formula; symmetry; method; remark; result
TiTa3C4; Pm-3m; r2SCAN meta-GGA; -; "crystal density 12.17 g/cm^3; ΔE vs. competing phases 1 meV/atom; cohesive energy of the solid 8.19 eV per atom; N(EF) 0.29 per eV per atom"
a-Si–Al–Ti–B–O (16.3 at.% Si, 8.8 at.% Al, 7.1 at.% Ti, 3.2 at.% B and 64.7 at.% O); -; r2SCAN+rVV10; a learned potential made the glass; "mass per unit volume 2.625 g/cm^3; Young's modulus (Y) 72.134 GPa; mean cationic coordination number ⟨CN⟩ 4.156; mean bond distance 1.700 Å; formation energy per atom (E_form) -3.012 eV per atom"